Formula	Theory	Formation energy [eV per atom]
cubic sodium tungsten bronze (NaO3W)	r²SCAN+U	-2.18